Simulation summary

Within DFT (PBEsol), Pb2SrIrO6 [Fm-3m] is found to have a unit cell volume of 599.0 Å³ and a number of atoms in the cell of 40.

Within SevenNet-l3i5 (machine-learned potential), HfTiN2 [C2/m] is found to have a unit cell volume (16 atoms) of 172.7 Å³ and a volume per atom of 10.79 Å³.

Li2Br3 [R-3c] was studied in DFT (PBE), where its unit cell volume (hexagonal axes) equals 726.9 Å³, its number of atoms in the cell equals 30 and its volume per atom equals 24.23 Å³.

LuSc4 [I4/mmm] was studied in PET-OMat-S (machine-learned potential), where its unit cell volume equals 255.8 Å³ and its number of atoms in the cell equals 10.